PBEsol predicts that Au$_3$S$_3$TaTe (space group #160) has a unit cell volume (hexagonal axes, Z = 3) of 624.6 Å³ and a volume per atom of 26.03 Å³.
MACE-MPA-0 (machine-learned potential) gives AlRu (space group #194) a volume of the conventional unit cell (Z = 2) of 55.81 Å³ and a volume per atom of 13.95 Å³.